Computed values

Within r2SCAN meta-GGA, Na5Pr4Si4O16F (space group I-4) is found to have a G-modulus of 39.0 GPa, a Young modulus of 103 GPa, a transverse contraction ratio of 0.32, a density ρ of 4.46 g/cm³, a modulus of hydrostatic compression of 96.2 GPa and a universal anisotropic index of 0.24.

Within HSE06 hybrid DFT, Pb4Sn2Se5Te (space group P3m1) is found to have a computed largest eigenvalue gap in the neighborhood of the Fermi level of 0.618 eV and a computed ε(lowest unoccupied) − ε(highest occupied) of 0.618 eV.

WSrF5 (space group No. 15) was studied in r2SCAN+U, where its E_hull equals 48 meV atom⁻¹ and its density ρ equals 4.92 g/cm³.

Within r2SCAN meta-GGA, the N-Ga pair (N_O–Ga_Zr) in monoclinic ZrO2 is found to have a transition level ε(+3/+4) measured from the VBM of 0.18 eV, a transition level ε(+2/+3) measured from the VBM of 0.74 eV and a transition level ε(-2/+2) measured from the VBM of 1.59 eV.

K3Ag2NiCl9 (space group P-3m1) was studied in r2SCAN+U+rVV10, where its computed energy gap equals 0.00 eV.

Within r2SCAN meta-GGA, Ir5Cr2Mo (space group No. 42) is found to have a magnetization M of 0.00 μB per atom.

VNbZr2C2N2 (space group No. 10) (2 + 2 superlattice) was studied in PBEsol+DMFT, where its max. long-lived d moment (PM state) equals 0.283 Bohr magnetons, its maximum short-time (τ = 0) d-shell moment equals 1.785 Bohr magnetons and its quasiparticle mass enhancement factor m*/mb equals 1.200.

Within optB86b-vdW, Re3Si (space group Fm-3m) is found to have a volume per atom of 14.2 A^3/atom.